With r2SCAN+rVV10 shifted to the HSE06 gap, we obtain for C<sub>16</sub>H<sub>8</sub>N<sub>6</sub> in No. 14 an index of refraction at 589 nm for light polarized 34° from the c-axis of 1.61, a refractive index at 589 nm in a direction 36° from the a axis of 2.09 and a b-axis refractive index at 589 nm of 2.16.
Calculations on Al1 As1 Ge1 Sr2 in No. 11 with r2SCAN+rVV10 shifted to the HSE06 gap yield a refractive index at 589 nm in a direction 31° from the a axis of 3.52, a b-axis refractive index at 589 nm of 3.73 and an index of refraction at 589 nm for light polarized 14° from the c-axis of 3.63.